DFT results

compound, symmetry, case, functional, remark, result, expt.
RbAgHCl3, No. 12, -, r2SCAN+rVV10, -, electron band mass 0.71 m_0, -
Pb2CdSeTe2, No. 44, -, optB88-vdW, doubtful: it includes the strain energy of another functional's geometry, formation energy -0.4 eV per atom, -
titanite (calcium titanium silicate), No. 15, -, hybrid DFT (HSE06), -, computed smallest direct gap 4.84 eV; crystal density 3.54 g/cm³; decomposition energy ΔE_d (compound minus competing phases) -15 meV per atom, "density 3.53 g/cm³ (titanite, calculated from X-ray cell)"
Bi2NiPdO6, No. 14, -, r2SCAN+U shifted to the HSE06 gap, -, refractive index in the long-wavelength limit 2.87; optical permittivity ε_opt 8.25; index of refraction at 589 nm 3.50; zero-frequency electronic birefringence Δn(0) 0.158; birefringence Δn at 589 nm 0.386; optical absorption edge at 1 μm⁻¹ (direct transitions only) 1.93 eV, -
Zr2Pt9Al, No. 123, -, DFT (r2SCAN), -, imaginary part of the interband dielectric function at 0.5 eV 20; imaginary part of the interband dielectric function at 0.75 eV 27; imaginary part of the interband dielectric function at 1 eV 25; imaginary part of the interband dielectric function at 1.25 eV 23; imaginary part of the interband dielectric function at 1.5 eV 30; imaginary part of the interband dielectric function at 2 eV 34, -
YRh2B2C, No. 139, "(100) slab, thickness t = 3.7 Å", hybrid DFT (HSE06), doubtful: it includes the strain energy of another functional's geometry, γ_surf 1.9 J/m², -
Ag(111) on a LiNbO2(0001) substrate, -, -, r2SCAN+rVV10, this method failed a lab check: work of separation, work of separation 0.871 J/m², -
MgRu2O6, No. 162, -, DFT (r2SCAN), -, spacing between the uppermost valence band and the next one of like spin 0.00 eV, -
CsK2OsO4, No. 119, -, DFT (r2SCAN), -, magnetic moment per atom 0.0 μB per atom, -
CuSeS, No. 10, -, DFT (r2SCAN), -, mean imaginary dielectric constant ε₂ due to interband transitions at wavelengths of 800 to 2500 nm 11, -
CaZn2IrO6, No. 15, -, DFT (r2SCAN), -, absolute local spin moment on Ir including SOC 0.96 Bohr magnetons, -
ordered CaIn0.75Ga0.25, No. 123, -, DFT (r2SCAN), -, Ca 3d PDOS at E_F (states/eV/Ca atom) 0.29; In 5s PDOS at E_F (states/eV/In atom) 0.043; In 5p PDOS at E_F (states/eV/In atom) 0.44; Ga 4s PDOS at E_F (states/eV/Ga atom) 0.041; Ga 4p PDOS at E_F (states/eV/Ga atom) 0.49, -
NdB4, P4/mbm, -, DFT (r2SCAN), "metallic, and in good metals electrons carry most of the heat", B/G ratio 1.12; speed of sound (longitudinal) 8.27 km s⁻¹; transverse sound velocity 5.27 km s⁻¹; average speed of sound 5.80 km s⁻¹; T_Debye 781 K; minimum lattice thermal conductivity κ_min 2.1 W/m·K, -
Ni4Zn3Ge, I4/mmm, "(100) surface, no spin", DFT (r2SCAN), -, γ_surf 1.6 J/m², -
LaEuPd4P4, No. 123, -, DFT (r2SCAN), -, occupied Eu 4f band centre relative to E_F -0.40 eV; n(Pd 4d) per atom summed over filled states 9.2; occupied Pd 4d band centre relative to E_F -3.55 eV; n(P 3p) per atom summed over filled states 3.5; occupied P 3p band centre relative to E_F -4.56 eV, -
ZrIr5P, No. 123, -, DFT (r2SCAN), -, modulus of elasticity in shear 144 GPa; E-modulus 371 GPa; Poisson ratio 0.29; crystal density 17.1 g/cm³; bulk modulus (K) 290 GPa; elastic anisotropy (universal index) 0.28, -